r²SCAN gives SrAg$_2$Ga$_2$ in I4/mmm a shortest Ga–Ga distance of 2.51 Å, a first-neighbor distance r(Ag–Ga) of 2.65 Å and a first-neighbor distance r(Sr–Ag) of 3.43 Å.